Simulation summary

r²SCAN+rVV10 gives Pbam Ru5Si3(110) on P-6m2 NbN(10-11) a work per unit area to separate the interface into two free surfaces of 4.58 J/m^2, a shortest interfacial contact distance of 2.03 angstrom and a ΔΦ (Ru₅Si₃ relative to NbN) of 1.10 eV. r²SCAN+rVV10 predicts that F-43m ZrCoBi(110) on F-43m TiPtSn(110) has a work per unit area to separate the interface into two free surfaces of 3.87 J/m^2, a shortest interfacial contact distance of 2.52 angstrom and an interfacial dipole shift of -0.90 eV. r²SCAN+rVV10 predicts that CsCl-type HoHg(110)/InSe(0001) (P6̄m2) (remark: this method failed a lab check: work of separation) has a work per unit area to separate the interface into two free surfaces of 1.44 J/m^2. r²SCAN+rVV10 predicts that rhombohedral Bi(011̄2)/tetragonal Ba₂ZrO₄(001) (remark: this method failed a lab check: work of separation) has a work per unit area to separate the interface into two free surfaces of 0.46 J/m^2.